{"formula": "monoclinic Ag-Zn-Ga compound Ag6ZnGa5", "sg": "C2/m, no. 12", "xc": "r2SCAN", "imaginary dielectric function ε2 (interband only) at 0.5 eV": 95, "imaginary dielectric function ε2 (interband only) at 0.75 eV": 64, "imaginary dielectric function ε2 (interband only) at 1 eV": 42, "imaginary dielectric function ε2 (interband only) at 1.25 eV": 29, "imaginary dielectric function ε2 (interband only) at 1.5 eV": 20, "imaginary dielectric function ε2 (interband only) at 2 eV": 16}
{"formula": "(100)-oriented monoclinic cobalt phosphosulfide surface", "sg": "P2_1/c, no. 14", "case": "10.7-Å-thick slab", "xc": "r2SCAN", "surface electron affinity (EA) [eV]": 4.7}
{"formula": "β-ruthenium tetraphosphide", "case": "V_P center, crystallographic site 2i, (x, y, z) = (0.27, 0.43, 0.45)", "xc": "r2SCAN with HSE06 band edges", "remark": "further charges may be stable", "unpaired-electron count n_unp at a net charge of 0": 1, "unpaired-electron count n_unp at a net charge of -2": 1, "unpaired-electron count n_unp at a net charge of -3": 0.00}
{"formula": "cubic cesium cobalt bromide CsCoBr3", "sg": "Pm-3m, no. 221", "xc": "PBEsol+DMFT", "remark": "not the ground state", "maximum dynamically screened moment of a d shell in the paramagnetic state [Bohr magnetons]": 2.926, "largest instantaneous d-shell magnetic moment [Bohr magnetons]": 2.940}
{"formula": "theta-Al2O3", "sg": "C2/m", "case": "N on O's site next to a vacancy of O", "xc": "HSE06", "spin magnetic moment in the +3 charge state [Bohr magnetons]": 0, "spin magnetic moment in the +1 charge state [Bohr magnetons]": 0, "spin magnetic moment in the -1 charge state [Bohr magnetons]": 0}
{"formula": "tetragonal RbCl2F", "sg": "P4/mmm, no. 123", "xc": "BEEF-vdW", "C33 [GPa]": 54.25, "C44 [GPa]": 0.42, "νH": 0.379}
{"formula": "(001)-oriented orthorhombic dimolybdenum nitride surface", "sg": "Pmmn, no. 59", "case": "terminated by N over Mo", "xc": "r2SCAN", "azimuthally averaged tensile surface stress [N/m]": 3.7}
{"formula": "trigonal cesium potassium lead fluoride CsKPbF6", "sg": "P3m1, no. 156", "xc": "PBEsol", "remark": "doubtful: the cell and its end members may not have kept one structure", "ΔE_mix vs. P-3m1 Cs2PbF6 and P-3m1 K2PbF6 [meV atom⁻¹]": 11.64}